Computed values

Within DFT (PBE), LaScO3 (lanthanum scandium oxide) (R-3c) is found to have a cell volume (hexagonal axes) of 407.4 Å³ and a number of formula units Z of 6.

NaCl-type scandium monobismuthide was studied in DFT (PBE), where its volume of the conventional unit cell (8 atoms) equals 219.0 Å³.

Cd5Se4Te (I4/m) was studied in DFT (PBEsol), where its volume of the unit cell (20 atoms) equals 464.8 Å³.

Within PET-OMat-S (machine-learned potential), CuNi (I41/amd) is found to have a unit cell volume of 89.47 Å³ and a number of formula units Z of 4.

CsAgCl2 (P4/nmm) was studied in r²SCAN+rVV10, where its cell volume V (8 atoms) equals 243.7 Å³.

ZrW2O8 (P213) was studied in revPBE, where its unit-cell volume (Z = 4) equals 815.8 Å³.

Fe2InTm (Fm-3m) was studied in PBE+U, where its cell volume V (16 atoms) equals 278.7 Å³.

AuGeNbO5 (P21/c) was studied in DFT (r2SCAN), where its cell volume (Z = 4) equals 365.8 Å³.

AlLiY6 (P-6m2) was studied in DFT (r2SCAN), where its cell volume (8 atoms) equals 228.2 Å³.

VSCl (C2/m) was studied in rVV10, where its unit cell volume (12 atoms) equals 226.5 Å³.

rutile-type zirconium oxide (P42/mnm) was studied in SevenNet-0 (machine-learned potential), where its volume of the unit cell equals 80.10 Å³ and its number of formula units Z equals 2.

AgSbTe3 (C2/m) was studied in r²SCAN+rVV10, where its unit cell volume (Z = 4) equals 613.2 Å³ and its volume per atom equals 30.66 Å³.